| Crystal | Space group | Case | Theory | Remark | Result |
|---|---|---|---|---|---|
| ordered PtS₀.₅Se₀.₅ | P4̄m2 | - | r²SCAN | - | entropy at 298.15 K 62.78 J/(mol K) |
| CuSe2 | Pa-3 | - | r2SCAN+rVV10, harmonic, at constant volume | - | molar heat capacity at constant volume at 298 K (harmonic, r²SCAN) 72.0 J/(mol K) |
| GeAsTe | Pnna | - | r2SCAN+rVV10 | - | S_vib at 50 K 21.6 J/(mol K); S_vib at 100 K 49.2 J/(mol K); S_vib at 200 K 90.6 J/(mol K); S_vib at 298 K 118.2 J/(mol K); S_vib at 600 K 168.9 J/(mol K); S_vib at 1000 K 207.0 J/(mol K) |
| (010)-oriented Hf₂NbVN₄ surface | Cm | 4.7 Å thick layer | PBEsol+DMFT | - | Sommerfeld parameter γ 16.976 mJ/(mol K²) |
| FeNiZrB glass (atomic ratio Fe:Ni:Zr:B = 41:30:7:22) | - | - | r²SCAN | a learned potential made the glass | vibrational entropy at 300 K 3.07 k_B per atom; zero-point energy (ZPE) 48.8 meV/atom |
| ordered MgGa₀.₅Al₁.₅ | R3̄m | - | r²SCAN | - | energy above the convex hull 47 meV/atom; cohesion energy 2.87 eV/atom; density of states at the Fermi energy 0.33 per eV per atom; Sommerfeld parameter γ from the bare DOS at E_F 2.31 mJ/(mol K²); crystal density 3.03 g/cm3 |
| V2O3F | Amm2 | - | r2SCAN+U | - | heat capacity at constant volume (50 K) 7.8 J/(mol K); heat capacity at constant volume (100 K) 35.4 J/(mol K); heat capacity at constant volume (200 K) 85.8 J/(mol K); heat capacity at constant volume (298 K) 112.8 J/(mol K); heat capacity at constant volume (600 K) 138.6 J/(mol K); heat capacity at constant volume (1000 K) 145.2 J/(mol K) |
| BaPdP₂ | Amm2 | - | r2SCAN+rVV10 | - | energy above the convex hull 113 meV/atom; cohesion energy 4.32 eV/atom; density of states at the Fermi energy 0.50 per eV per atom; Sommerfeld parameter γ from the bare DOS at E_F 4.76 mJ/(mol K²); crystal density 5.18 g/cm3 |
| Ti₄SnN₂O | P6̄m2 | - | PBEsol+DMFT | - | Sommerfeld parameter γ 12.256 mJ/(mol K²) |
| Mg₆GaBi | Amm2 | - | r²SCAN | - | energy above the convex hull 127 meV/atom; cohesion energy 1.96 eV/atom; density of states at the Fermi energy 0.35 per eV per atom; Sommerfeld parameter γ from the bare DOS at E_F 6.56 mJ/(mol K²); crystal density 3.90 g/cm3; spin-orbit-corrected formation energy per atom -0.026 eV/atom |
| V₄CrRu | Cmmm | - | r²SCAN | - | energy above the convex hull 18 meV/atom; cohesion energy 4.98 eV/atom; density of states at the Fermi energy 0.44 per eV per atom; Sommerfeld parameter γ from the bare DOS at E_F 6.30 mJ/(mol K²); crystal density 7.68 g/cm3 |
| RuRh | P6̄m2 | - | r²SCAN | - | energy above the convex hull 40 meV/atom; cohesion energy 5.84 eV/atom; density of states at the Fermi energy 1.05 per eV per atom; Sommerfeld parameter γ from the bare DOS at E_F 4.92 mJ/(mol K²); crystal density 12.46 g/cm3 |
| Na₄TiO₄ | P1̄ | - | r²SCAN | - | S_vib at 50 K 9.9 J/(mol K); S_vib at 100 K 47.7 J/(mol K); S_vib at 200 K 132.3 J/(mol K); S_vib at 298 K 199.8 J/(mol K); S_vib at 600 K 340.2 J/(mol K); S_vib at 1000 K 450.0 J/(mol K) |
| Y₄SiTeS₂ | P2/m | - | r²SCAN | - | energy above the convex hull 62 meV/atom; cohesion energy 5.43 eV/atom; density of states at the Fermi energy 0.32 per eV per atom; Sommerfeld parameter γ from the bare DOS at E_F 6.00 mJ/(mol K²); crystal density 4.92 g/cm3; spin-orbit-corrected formation energy per atom -1.761 eV/atom |
| CoGaSn | F-43m | - | r²SCAN | - | energy above the convex hull 127 meV/atom; cohesion energy 3.61 eV/atom; density of states at the Fermi energy 0.64 per eV per atom; Sommerfeld parameter γ from the bare DOS at E_F 4.53 mJ/(mol K²); crystal density 8.09 g/cm3; spin-orbit-corrected formation energy per atom 0.002 eV/atom |
| Sr5Rh14B10 | Fmmm | - | r²SCAN | - | energy above the convex hull 0.0 meV/atom; cohesion energy 5.70 eV/atom; density of states at the Fermi energy 0.18 per eV per atom; Sommerfeld parameter γ from the bare DOS at E_F 12.2 mJ/(mol K²); crystal density 8.27 g/cm3 |